TlFe3Te3 (P21/m) was studied in DFT (r2SCAN), where its unit cell volume (Z = 2) equals 326.5 Å³ and its volume per atom equals 23.32 Å³.

Cs3Bi2Br9 (P-3m1) was studied in r2SCANh, where its unit cell volume (14 atoms) equals 554.7 Å³.